Calculated properties

DFT-HSE06 run on PdPtSn in P6₃/mmc finished: theoretical band-gap energy = 0.00 eV
DFT-HSE06 run on α'-Sr2SiO4 in Pnma finished: high-frequency dielectric constant = 3.00, real part of the refractive index = 1.73, birefringence δ = 0.037, sub-bandgap reflectance = 0.072, αe = 9.30 Å³ per formula unit [experiment: refractive index 1.732 (orthorhombic, at 589 nm, middle principal value)]
r2SCAN shifted to the HSE06 gap run on K₂Pu₃O₈(SeO₃)₂ in P-1 finished: theoretical onset–gap separation (E_onset − E_gap) = 0.11 eV, optical absorption edge at 10 μm⁻¹ (direct transitions only) = 2.93 eV, α_dir(589 nm) = 0.00 per μm, theoretical maximum power conversion efficiency of a 0.5 μm thick solar cell from direct absorption = 6.8 %
r2SCAN+rVV10 and r2SCAN run on WMo₂Te₆ in P-6m2 finished: Fröhlich polaron constant α of conduction electrons = 0.065, electron polaron binding energy Ep = 1.9 meV, e⁻ polaron eff. mass = 0.54 m_0, average ħω_LO = 30 meV
DFT-PBEsol run on ordered Si₀.₅Ge₀.₅ in P-6m2 finished: lowest Γ-point phonon frequency excluding acoustic modes (imaginary reported as negative) = 51.35 1/cm, lattice thermal conductivity at room temperature, averaged over x, y and z = 36.59 W/mK, κ_lat ⊥ c at room temperature = 43.59 W/mK, c-axis lattice thermal conductivity at room temperature = 22.61 W/mK, mean κ_lat of the monoisotopic crystal at room temperature = 39.76 W/mK
DFT-r2SCAN run on CuNbO₃ in R-3 (remark: elastically unstable) finished: C15 = -11.9 GPa
DFT-r2SCAN run on Ir2InB in Imm2 finished: electric field gradient Vzz at In = -12.8 ×10²¹ V/m², EFG asymmetry parameter η at the In site = 0.78, absolute value of eQV_zz/h at the indium nucleus = 239 MHz, In NQR frequency ν_NQR (highest line) = 37.9 MHz, electric field gradient Vzz at B = 0.51 ×10²¹ V/m²
r2SCAN+rVV10 run on ordered InTe₀.₅Se₀.₅ in P-6m2, for T = 600 K finished: percentage ratio of third-order to harmonic forces under classical thermal sampling = 27, four-phonon percentage of the total scattering rate of heat-carrying phonons = 25, percentage contribution of tunneling to thermal conductivity = 2
DFT-r2SCAN run on UV₂Al₂₀ (111) in Fd-3m, U-terminated, with 3 Al beneath finished: electron work function = 3.85 eV
HSE06+D3 run on InGaO₃ in Cmc2₁, biaxially strained by +1% in the (010) plane finished: longest In–X distance (X = first-shell neighbor) = 2.257 Å, lattice strain perpendicular to the (010) planes = -0.798 %
r2SCAN+rVV10 run on As₂P in C2/m, for T = 600 K finished: median speed of heat-carrying phonons along the lowest-κ direction = 1.1 km s⁻¹, median lifetime of heat-carrying phonons along the direction of lowest thermal conductivity = 16 ps
DFT-r2SCAN run on NaLiMnSe₂ in P3m1 finished: absolute value of eQV_zz/h at the lithium nucleus = 0.109 MHz, Li NQR frequency ν_NQR (highest line) = 0.055 MHz, electric field gradient Vzz at Mn = -2.21 ×10²¹ V/m², EFG asymmetry parameter η at the Mn site = 0.19, absolute value of eQV_zz/h at the manganese nucleus = 17.7 MHz, Mn NQR frequency ν_NQR (highest line) = 5.26 MHz
DFT-HSE06 run on K₃SbBr₆ in P2₁/c finished: theoretical band-gap energy = 3.80 eV
DFT-r2SCAN run on MnAl₂Si in P6₃/mmc finished: real permittivity ε′ at 633 nm = 10, imaginary part of the dielectric function at 633 nm = 9.0
SevenNet-0 (machine-learned potential) run on HfCu₅Al₄ in P4/mmm (remark: doubtful: it relaxed to a cell whose proportions differ from the given one's by over 8%) finished: V/N = 14.1 Å^3/atom
r2SCAN+rVV10 shifted to the HSE06 gap run on L-SbOF in Pnma finished: refractive index in the long-wavelength limit = 1.97, high-frequency dielectric constant = 3.86, n(589 nm) = 2.02, long-wavelength Δn = 0.205, birefringence (λ = 589 nm) = 0.232, Vd = 25
r2SCAN+rVV10 run on BaBi2Sb in P4/mmm finished: distance between the nearest barium and antimony atoms = 3.54 Å, Bi–Bi nearest-neighbor distance = 3.54 Å
r2SCAN+rVV10 with HSE06 band edges run on wurtzite AlSb, substitutional N on the Sb site (N_Sb) finished: no. of unpaired electrons for defect charge 0 = 0.00, no. of unpaired electrons for defect charge -1 = 1, no. of unpaired electrons for defect charge -2 = 0.00
DFT-HSE06 run on Cu₂ZnSi₀.₆₆₇Ge₀.₃₃₃Te₄ in I-42m, random alloy finished: theoretical E_gap with SO coupling = 0.60 eV, theoretical minimum direct band gap = 0.88 eV, theoretical band-gap bowing = 0.31 eV
DFT-r2SCAN run on Sr₂Cu(PO₄)₂ in C2/m finished: Pugh's ratio B/G = 2.37, longitudinal speed of sound = 5.47 km s⁻¹, transverse sound velocity = 2.84 km s⁻¹, average sound velocity = 3.18 km s⁻¹, θD = 391 K, κ_min = 1.1 W/mK
DFT-HSE06 run on BiNiIn₂S₆ in P2₁/m finished: size of the largest magnetic moment inside any nickel atomic sphere = 0.96 μB
DFT-HSE06 run on Ba₅P₂O₂ in Fmmm finished: theoretical band-gap energy = 1.42 eV
DFT-r2SCAN run on Ca2IrPt3Al4 in P-4m2 finished: unscreened Drude plasma frequency ħω_p = 4.33 eV, smallest principal Drude plasma energy ħω_p = 3.76 eV, ħω of the lowest plasmon = 15.11 eV, localized surface plasmon resonance quality factor −ε1/ε2 at 633 nm = 0.43, solar-weighted absorptance of an optically thick sample = 35 %, fraction of daylight transmitted by a 10-nm-thick film = 28 %
DFT (LDA) run on ordered Ga₀.₅Al₀.₅Se₀.₅S₀.₅, sheet, 2L, parallel, top-layer Se over bottom-layer S finished: interlayer binding energy of the bilayer = 0.077 J/m^2
r2SCAN+rVV10 run on Ba₂Pd₂Al in R-3m finished: real permittivity ε′ at 633 nm = -3.3, imaginary part of the dielectric function at 633 nm = 7.1
DFT-r2SCAN run on IrGe2 in C2/m finished: g(EF) = 0.32 per eV per atom
DFT-r2SCAN run on Ca₂Ag₃AuAl₄ in P-4m2 (remark: metallic, and in good metals electrons carry most of the heat) finished: Pugh's ratio B/G = 2.93, longitudinal speed of sound = 4.30 km s⁻¹, transverse sound velocity = 2.08 km s⁻¹, average sound velocity = 2.34 km s⁻¹, θD = 254 K, κ_min = 0.63 W/mK
DFT-r2SCAN run on CsZn₂(BO₃)Cl₂ in R32 finished: constant-volume specific heat capacity at 298 K = 0.442 J/(g K)
DFT-HSE06 run on Nb4SiC2Sb in P-6m2 finished: theoretical band-gap energy = 0.00 eV
r2SCAN+rVV10 run on CrTeS in P3m1 (remark: without LO-TO splitting) finished: highest optical phonon frequency at Γ = 348 1/cm
r2SCAN + spin-orbit coupling run on RbAuTe in Pmma, holes (remark: The undoped crystal's own electrons and holes change the coefficient by 10 μV/K or more up to 10¹⁸ per cm³ at 900 K, and the second set's often at heavier doping and lower temperature too. Those values hang on the gap, and on giving electrons and holes the same relaxation time. r2SCAN usually makes a gap too narrow. HSE06 gives these bands a gap of 1.40 eV) finished: peak relaxation-time-normalized power factor at room temperature = 15 ×10¹⁰ W/(m K² s), peak relaxation-time-normalized power factor at 600 K = 30 ×10¹⁰ W/(m K² s), peak relaxation-time-normalized power factor at 900 K = 40 ×10¹⁰ W/(m K² s)
DFT-r2SCAN run on ZrMoO₄ in I4₁/amd finished: largest atomic spin magnetic moment = 1.445 μB